Simulation summary

Crystal	Symmetry	Method	Remark	Result
NbWZn4 intermetallic	No. 216	DFT-r2SCAN	-	volume of the unit cell (Z = 4) 338.6 Å³
AgSe2O5	No. 15	PBE+D3	-	unit cell volume (Z = 4) 557.1 Å³; volume per atom 17.41 Å³
BaSrHfZrO6	No. 47	DFT-PBE	-	volume of the conventional unit cell (10 atoms) 146.9 Å³; volume per atom 14.69 Å³
bismuth sulfoiodide	No. 156	PET-OMat-S+D3(BJ) (machine-learned potential)	-	conventional cell volume 95.52 Å³; number of formula units Z 1
CsCl-type TiZn	-	PET-MAD-S 1.6 (machine-learned potential)	-	conventional cell volume (2 atoms) 30.63 Å³
Ca2GeO4	Cmc21	r²SCAN0	-	unit cell volume 320.6 Å³; number of atoms in the cell 28
A15 V3Sn	Pm-3n	RPBE	-	unit cell volume 125.0 Å³; number of formula units Z 2; volume per atom 15.63 Å³
AgVO3	R-3c	DFT-PBEsol	-	conventional cell volume (hexagonal axes) 310.2 Å³; number of atoms in the cell 30
hafnium niobium carbide (HfNbC)	No. 160	DFT-r2SCAN	-	unit cell volume (hexagonal axes, 9 atoms) 136.7 Å³; volume per atom 15.19 Å³
barium palladium oxide (BaPdO3)	No. 12	DFT-PBEsol	-	cell volume 292.4 Å³; number of atoms in the cell 20
Li2Ca4ZnCd intermetallic	No. 166	DFT-PBE	-	unit cell volume (hexagonal axes) 659.7 Å³; number of formula units Z 3
hafnium niobium oxide (Hf3NbO)	No. 221	DFT-r2SCAN	-	unit-cell volume (Z = 1) 87.65 Å³
Pd2I5Br	C2	r²SCAN+rVV10	-	conventional cell volume 1013 Å³; number of formula units Z 4
Fe2CoGe	P4/mmm	optPBE-vdW	-	cell volume V (Z = 1) 47.70 Å³
Ag2SnGeAs2	No. 1	DFT-PBEsol	-	cell volume 134.8 Å³; number of formula units Z 1
ordered Hg0.5Mg0.5Se	No. 26	DFT-PBEsol	-	volume of the conventional unit cell (8 atoms) 219.6 Å³; volume per atom 27.45 Å³
C2HgN2Te2	No. 14	r²SCAN+D3(BJ)	doubtful: it relaxed to a cell whose proportions differ from the given one's by over 8%	volume of the conventional unit cell 357.1 Å³; number of atoms in the cell 14
cesium bismuth antimonide (Cs6BiSb)	No. 123	DFT-PBE	-	cell volume 419.8 Å³; number of formula units Z 1
Co4CuIn3	P4/mmm	DFT-r2SCAN	-	unit cell volume 114.6 Å³; number of atoms in the cell 8; volume per atom 14.33 Å³
TaNi3 intermetallic	No. 51	DFT-r2SCAN	-	conventional cell volume (16 atoms) 192.0 Å³
hexagonal dicobalt germanide	No. 194	DFT-r2SCAN	-	volume of the conventional unit cell (6 atoms) 69.06 Å³; volume per atom 11.51 Å³
lanthanum iron sulfide (La2FeS4)	No. 55	r²SCAN+rVV10	-	unit cell volume (Z = 2) 328.6 Å³
chromium gold silicide (Cr2Au5Si)	No. 55	DFT-PBEsol	not the ground state	volume of the unit cell 256.6 Å³; number of atoms in the cell 16
Fe3Ir intermetallic	No. 194	DFT-r2SCAN	-	unit-cell volume (Z = 2) 100.5 Å³